| formula | symmetry | system | theory | mean frequency-normalised phonon linewidth at room temperature from MLIP-based Boltzmann transport [%] |
|---|---|---|---|---|
| Ag6As4S9 | P2_1 | temperature: 300 | Boltzmann equation in PET-MAD, on a structure that the potential relaxed and DFT didn't | 19.24 |